K2TeS2 (No. 36) / r2SCAN meta-GGA / energy of formation -1.0 eV/atom
KNaTm2Pb4 intermetallic (No. 123) / r2SCAN meta-GGA / energy of formation -0.4 eV/atom